Task: estimate the PBEsol result for Ga3AlIn6P10 (No. 5) (remark: doubtful: it relaxed to a cell whose proportions differ from the given one's by over 8%).
Answer: unit-cell volume 929.8 Å³ and number of formula units Z 2

Task: estimate the SevenNet-l3i5+D3(BJ) (machine-learned potential) result for Sc7AlN8 (I4/mmm).
Answer: unit-cell volume 349.2 Å³ and number of formula units Z 2

Q: What does r²SCAN give for FeMnV6 (No. 123)?
A: The unit-cell volume is 101.7 Å³ and the number of atoms in the cell is 8.

Task: estimate the PBE result for L10 PdFe (No. 123).
Answer: unit-cell volume 27.72 Å³, number of formula units Z 1 and volume per atom 13.86 Å³

Task: estimate the HSE06 result for AlCoCsF6 (No. 74).
Answer: unit-cell volume 531.0 Å³ and number of formula units Z 4

Q: What does PBEsol give for ordered Ga0.5Al0.5N (No. 156)?
A: The unit-cell volume is 43.68 Å³, the number of atoms in the cell is 4 and the volume per atom is 10.92 Å³.

Task: estimate the r²SCAN result for Sc7CoI12 (No. 148).
Answer: unit-cell volume (hexagonal axes) 2027 Å³ and number of atoms in the cell 60

Task: estimate the HSE06 result for HgCu2SiSeS3 (No. 8).
Answer: unit-cell volume (16 atoms) 324.8 Å³ and volume per atom 20.30 Å³